Compound & Symmetry & Theory & Result \\
\hline
MgSrAs2O7 & P21/c, #14 & HSE & magnetic moment 0.00 μB/formula unit \\
NaLa2TaO6 & P21/c & r²SCAN & total magnetic moment 0.00 μB per formula unit \\
Ti2AlNi12CsO18 & C2/m, #12 & r²SCAN+U & magnetic moment 0.00 μB/formula unit \\
double perovskite MoLa2LiO6 & - & r²SCAN+U & magnetic moment 1.0 μB per formula unit \\